First-principles data

CoSbF₅ in C2/c was studied in r2SCAN+U, where its net magnetization equals 0.00 μ_B/atom.
Within r2SCAN+rVV10, dibismuth triselenide in C2/m is found to have a net magnetization of 0.00 μ_B/atom.